Cs$_{4}$MnSn$_{2}$O$_{7}$ (P$\bar{1}$) | PBE+U | cell volume V 366.5 Å³ | number of formula units Z 1 | volume per atom 26.18 Å³
Hf$_{2}$NiSi$_{2}$ (C2/m) | SOGGA11 | cell volume V (20 atoms) 326.8 Å³